Crystal & Space group & Theory & Cell volume [Å³] & Number of formula units Z & Volume per atom [Å³] \\
\hline
CaS$_{3}$Sn$_{2}$ & P$\bar{3}$m1, no. 164 & DFT-r2SCAN & 146.6 & 1 & 24.44 \\